Calculated properties

La2AgZn4Al3 intermetallic (P-4m2) by r2SCAN → width of hyperbolic range 0.00 eV, mean interband ε2 from 800 to 2500 nm 31
molybdenum platinum silicide MoPt3Si4 (Pnma) by r2SCAN → permittivity at 633 nm (ε1) 14, permittivity at 633 nm (ε2) 15
potassium tin sulfide KSnS3 (P-1) by HSE06 → calculated band gap 2.30 eV
Cd3ZnS3Te (P3m1) by PET-OMat-S (machine-learned potential) → lowest optical phonon at the zone centre (negative if imaginary) 26.84 cm⁻¹
YRuIn3 intermetallic (Pm-3m), neutral indium self-interstitial, 30 atoms per supercell by PBEsol → density of states within about 0.4 eV of the Fermi level 0.389 states/eV per atom
Au4Zr2Se3S3 (Cm) by HSE06 → formation energy -0.78 eV per atom
scandium indium sulfide Sc2InS (R-3m), neutral scandium vacancy, scandium chemical potential at its upper limit by r2SCAN → unrelaxed formation energy 2.32 eV, change of net moment 0.0 μB
Al6P3AsSb2 (P3m1), uniaxial [0001] strain of +1%, laterally clamped by HSE06 → calculated smallest direct gap 0.821 eV
aluminum antimonate (P2/c) by r2SCAN → static dielectric constant 10.7 [expt.: AlSbO4 (P42/mnm): static permittivity 6.3 (ceramic, at 4 GHz)]
W(PO4)F (C2/c), at 300 K by r2SCAN+U → lattice thermal conductivity within one 100 nm grain (a) 3.1 W/(m K), lattice thermal conductivity within one 100 nm grain (b) 2.3 W/(m K), lattice thermal conductivity within one 100 nm grain (c) 3.2 W/(m K)
HfIn intermetallic (C2/m) by r2SCAN → field gradient Vzz (Hf) 12.5 ×10²¹ V/m², field gradient's asymmetry (Hf) 1, quadrupole coupling size (Hf) 1016 MHz, highest NQR line (Hf) 194 MHz, field gradient Vzz (In) -16.2 ×10²¹ V/m², field gradient's asymmetry (In) 0.31
Rb2Sb2Se3S (P1), Sn on Sb's site, site 1a at 0.73 0.26 0.47, in the growth that favours it most by r2SCAN+rVV10 with HSE06 band edges → formation energy with Fermi level in mid gap 0.36 eV
thallium manganese tin iodide Tl2MnSnI6 (R3) by r2SCAN+U+rVV10 → nearest neighbours (Mn–I) 2.89 Å, nearest neighbours (Sn–I) 3.11 Å, nearest neighbours (Tl–I) 3.47 Å
Fe2CoRh8 intermetallic (C2/m) by r2SCAN → electrons per atom (filled shells, Fe 3d) 6.4, band centre from the Fermi level (filled shells, Fe 3d) -3.60 eV, electrons per atom (filled shells, Co 3d) 7.6, band centre from the Fermi level (filled shells, Co 3d) -2.84 eV, electrons per atom (filled shells, Rh 4d) 8.2, band centre from the Fermi level (filled shells, Rh 4d) -2.99 eV
UO2(HSO4)2 (P21/c) by r2SCAN shifted to the HSE06 gap + spin-orbit coupling → onset of direct absorption at 1 per μm 4.43 eV, calculated onset above band gap 0.03 eV, onset of direct absorption at 10 per μm 5.01 eV, direct absorption at 589 nm 0.00 per μm, efficiency of an ideal solar cell 0.5 μm thick by direct absorption 0.0 %
TaSSe, 2D sheet, +1% uniaxial strain along the shortest lattice vector by r2SCAN → lowest optical phonon at the zone centre (negative if imaginary) 160.2 cm⁻¹
BeHg4S4Se (R3m) by PBEsol (remark: doubtful: differences from other cells or methods may come from unequal k-meshes, smearings or other settings) → lowest optical phonon at the zone centre (negative if imaginary) 15.87 cm⁻¹
LaRhPdAu intermetallic (Pmmm) by r2SCAN → unscreened plasma energy of free electrons 4.40 eV, least unscreened plasma energy over polarisations 4.22 eV, lowest plasmon 12.25 eV, sunlight absorbed by an opaque piece 51 %, daylight through a 10 nm film 20 %, width of hyperbolic range 0.00 eV
Bi2Cu2O2SeS (P4mm) by r2SCAN (remark: signs depend on the cell's orientation) → second-harmonic coefficient (d33) -5.45 pm/V, second-harmonic coefficient (d31) 1.13 pm/V
P42/mnm GeO2 (100)/I4/mmm PbF4 (001) stack by r2SCAN+rVV10 → work of separation 0.65 J/m², shortest distance across 1.90 Å, interface dipole -1.45 eV
lithium dysprosium sulfide LiDyS2 (R-3m), free holes by HSE06 → Seebeck coefficient at 300 K (doping 1e+18 per cm³) 572 μV/K, Seebeck coefficient at 300 K (doping 1e+19 per cm³) 373 μV/K, Seebeck coefficient at 300 K (doping 1e+20 per cm³) 176 μV/K, Seebeck coefficient at 300 K (doping 1e+21 per cm³) 55 μV/K
lanthanum platinum palladium phosphide La2PtPdP2 (P-6m2), (0001) in-plane biaxial strain of +1% by r2SCAN → volume 21.4 Å³ per atom
Pd8Cu3 (C2/m) by PBEsol → calculated band gap 0.00 eV
HgTaHS2 (P-6m2) by r2SCAN+rVV10 → net magnetic moment 0.00 μB per atom
Ti7WN8 (Fm-3m), (110) surface, ending in Ti3WN4 over Ti4N4 by r2SCAN → work function 3.41 eV
MgCrSi2O6 (C2/c) by r2SCAN + spin-orbit coupling → magnetic anisotropy constant 0.17 MJ/m³, magnetic anisotropy energy 0.11 meV per magnetic atom
Ba2Bi3 intermetallic (Immm) by PBEsol → bulk modulus 36 GPa
β-potassium ditelluride, negative charge carriers (e⁻) by r2SCAN + spin-orbit coupling (remark: The undoped crystal's own electrons and holes change the coefficient by 10 μV/K or more up to 10¹⁸ per cm³ at 900 K, and the second set's often at heavier doping and lower temperature too. Those values hang on the gap, and on giving electrons and holes the same relaxation time. r2SCAN usually makes a gap too narrow. HSE06 gives these bands a gap of 1.19 eV) → Seebeck coefficient at 600 K (doping 1e+18 per cm³) -488 μV/K, Seebeck coefficient at 600 K (doping 1e+19 per cm³) -294 μV/K, Seebeck coefficient at 600 K (doping 1e+20 per cm³) -127 μV/K
LiSr4CuNi2N4 (Fmmm), (101) surface, no spin by r2SCAN → work function 2.71 eV
nickel rhodium boride NiRh3B3 (R-3) by r2SCAN → colour CIELAB (L*) 75, colour CIELAB (a*) 0.00, colour CIELAB (b*) 3, colour CIELAB (C*) 3
SrCeInBr6 (P-31c) by r2SCAN+U → mean Bader charge (Sr) 1.60 e, mean Bader charge (Ce) 2.00 e, mean Bader charge (In) 0.79 e, mean Bader charge (Br) -0.73 e
rubidium lithium manganese chloride RbLi2MnCl6 (P1) by r2SCAN+U+rVV10 → other spins edge below the valence band top 0.43 eV, other spins edge above the conduction band bottom 2.61 eV